We ran r²SCAN+rVV10 on CsBePuS3 (P21/m) and found that its distance between the nearest beryllium and sulfur atoms is 2.05 angstrom, its distance between the nearest plutonium and sulfur atoms is 2.76 angstrom and its distance between the nearest cesium and sulfur atoms is 3.49 angstrom.
We ran r²SCAN on EuIn2Sn (No. 123) and found that its distance between the nearest europium and tin atoms is 3.29 angstrom and its shortest In–In bond length is 3.29 angstrom.
We ran r²SCAN on Hf3Pd2In3 (No. 189) and found that its distance between the nearest hafnium and palladium atoms is 2.80 angstrom and its distance between the nearest palladium and indium atoms is 2.92 angstrom.
When Ca2Ru2B2C (No. 12) is calculated with r²SCAN, the distance between the nearest ruthenium and carbon atoms is 1.86 angstrom, the distance between the nearest ruthenium and boron atoms is 2.07 angstrom and the distance between the nearest calcium and carbon atoms is 2.62 angstrom.
We ran r²SCAN on ZrTi3Sb4 (No. 146) and found that its distance between the nearest titanium and antimony atoms is 2.81 angstrom and its distance between the nearest zirconium and antimony atoms is 2.88 angstrom.
We ran r²SCAN on Mg2Ag3In (P-3m1) and found that its distance between the nearest magnesium and silver atoms is 2.84 angstrom and its distance between the nearest silver and indium atoms is 2.88 angstrom.
When Pb2VO(PO4)2 (No. 14) is calculated with r²SCAN+U, the distance between the nearest phosphorus and oxygen atoms is 1.53 angstrom, the distance between the nearest vanadium and oxygen atoms is 1.60 angstrom and the distance between the nearest lead and oxygen atoms is 2.33 angstrom.
We ran r²SCAN+rVV10 on BaSmCuTeSe2 (No. 63) and found that its distance between the nearest copper and selenium atoms is 2.47 angstrom, its distance between the nearest copper and tellurium atoms is 2.65 angstrom, its distance between the nearest samarium and selenium atoms is 2.93 angstrom and its distance between the nearest barium and selenium atoms is 3.28 angstrom.
When KGeBS4 (No. 4) is calculated with r²SCAN, the distance between the nearest boron and sulfur atoms is 1.89 angstrom, the distance between the nearest germanium and sulfur atoms is 2.20 angstrom and the distance between the nearest potassium and sulfur atoms is 3.20 angstrom.
When NaBiMgCl6 (No. 163) is calculated with r²SCAN+rVV10, the distance between the nearest magnesium and chlorine atoms is 2.51 angstrom, the distance between the nearest bismuth and chlorine atoms is 2.72 angstrom and the distance between the nearest sodium and chlorine atoms is 2.81 angstrom.
We ran r²SCAN on Sc5HfIn6 (Immm) and found that its distance between the nearest scandium and indium atoms is 3.13 angstrom and its distance between the nearest hafnium and indium atoms is 3.14 angstrom.
When MAX-phase Ti3AuC2 is calculated with r²SCAN, the distance between the nearest titanium and carbon atoms is 2.08 angstrom and the distance between the nearest titanium and gold atoms is 2.87 angstrom.
When Rb3TiF8 (No. 63) is calculated with r²SCAN, the distance between the nearest titanium and fluorine atoms is 1.87 angstrom, the shortest F–F bond length is 1.93 angstrom and the distance between the nearest rubidium and fluorine atoms is 2.68 angstrom.
We ran r²SCAN on Ti6Zn2CN (No. 225) and found that its distance between the nearest titanium and nitrogen atoms is 2.05 angstrom, its distance between the nearest titanium and carbon atoms is 2.06 angstrom and its distance between the nearest titanium and zinc atoms is 2.91 angstrom.
When InTa2S4 (No. 44) is calculated with r²SCAN, the distance between the nearest tantalum and sulfur atoms is 2.47 angstrom and the distance between the nearest indium and sulfur atoms is 3.01 angstrom.
When Y3Au4Al7 (No. 12) is calculated with r²SCAN, the distance between the nearest gold and aluminum atoms is 2.56 angstrom, the distance between the nearest yttrium and aluminum atoms is 3.11 angstrom and the distance between the nearest yttrium and gold atoms is 3.12 angstrom.
We ran r²SCAN+rVV10 on C14H6BiClN2O4 (P-1) and found that its distance between the nearest carbon and hydrogen atoms is 1.08 angstrom, its distance between the nearest carbon and oxygen atoms is 1.23 angstrom, its distance between the nearest carbon and nitrogen atoms is 1.32 angstrom, its shortest C–C bond length is 1.36 angstrom, its distance between the nearest bismuth and oxygen atoms is 2.44 angstrom and its distance between the nearest bismuth and chlorine atoms is 2.53 angstrom.
We ran r²SCAN+rVV10 on Ca2Ni (No. 12) and found that its shortest Ni–Ni bond length is 2.31 angstrom and its distance between the nearest calcium and nickel atoms is 2.88 angstrom.
We ran r²SCAN+rVV10 on Zr3Bi2Sb (No. 63) and found that its distance between the nearest zirconium and bismuth atoms is 2.90 angstrom and its distance between the nearest zirconium and antimony atoms is 2.95 angstrom.
We ran r²SCAN+rVV10 on C18H16N2O4 (No. 2) and found that its distance between the nearest hydrogen and oxygen atoms is 1.05 angstrom, its distance between the nearest carbon and hydrogen atoms is 1.08 angstrom, its distance between the nearest carbon and oxygen atoms is 1.23 angstrom, its distance between the nearest carbon and nitrogen atoms is 1.33 angstrom and its shortest C–C bond length is 1.34 angstrom.
When MnMoSe4 (No. 187) is calculated with r²SCAN+rVV10, the distance between the nearest manganese and selenium atoms is 2.46 angstrom and the distance between the nearest molybdenum and selenium atoms is 2.54 angstrom.
We ran r²SCAN on Zr3Rh2IrAl3 (No. 189) and found that its distance between the nearest iridium and aluminum atoms is 2.54 angstrom, its distance between the nearest rhodium and aluminum atoms is 2.67 angstrom and its distance between the nearest zirconium and rhodium atoms is 2.80 angstrom.
We ran r²SCAN+rVV10 on C8H16FeN4Na2O4S2 (No. 14) and found that its distance between the nearest oxygen and hydrogen atoms is 0.98 angstrom, its distance between the nearest carbon and hydrogen atoms is 1.09 angstrom, its distance between the nearest carbon and nitrogen atoms is 1.17 angstrom, its distance between the nearest oxygen and sulfur atoms is 1.49 angstrom, its distance between the nearest iron and carbon atoms is 1.89 angstrom and its distance between the nearest sodium and oxygen atoms is 2.27 angstrom.
When Li4Cr2Si3O10 (No. 15) is calculated with r²SCAN+U, the distance between the nearest silicon and oxygen atoms is 1.60 angstrom, the distance between the nearest lithium and oxygen atoms is 1.89 angstrom and the distance between the nearest chromium and oxygen atoms is 2.04 angstrom.
We ran r²SCAN on ZrGa (No. 63) and found that its shortest Ga–Ga bond length is 2.53 angstrom and its distance between the nearest zirconium and gallium atoms is 2.82 angstrom.
When Li2NpF8 (I4/mmm) is calculated with r²SCAN+U, the distance between the nearest neptunium and fluorine atoms is 2.11 angstrom and the distance between the nearest lithium and fluorine atoms is 2.23 angstrom.
When Au3Sn4As (Cmmm) is calculated with r²SCAN, the distance between the nearest gold and tin atoms is 2.85 angstrom and the distance between the nearest tin and arsenic atoms is 2.85 angstrom.
We ran r²SCAN on Rb4P2Se6·4H2O (No. 58) and found that its distance between the nearest hydrogen and oxygen atoms is 0.97 angstrom, its distance between the nearest phosphorus and selenium atoms is 2.18 angstrom and its distance between the nearest rubidium and oxygen atoms is 2.92 angstrom.
When PdPt5 (No. 65) is calculated with r²SCAN, the shortest Pt–Pt bond length is 2.71 angstrom and the shortest Pd–Pd bond length is 2.72 angstrom.
We ran r²SCAN on Ba2NiSn6 (No. 164) and found that its distance between the nearest nickel and tin atoms is 2.59 angstrom and its distance between the nearest barium and tin atoms is 3.65 angstrom.
We ran r²SCAN on VCr2Ga (No. 131) and found that its shortest V–V bond length is 2.34 angstrom, its shortest Cr–Cr bond length is 2.40 angstrom and its distance between the nearest chromium and gallium atoms is 2.63 angstrom.
When Ca3RhO6 (R-3) is calculated with r²SCAN, the distance between the nearest rhodium and oxygen atoms is 1.93 angstrom and the distance between the nearest calcium and oxygen atoms is 2.30 angstrom.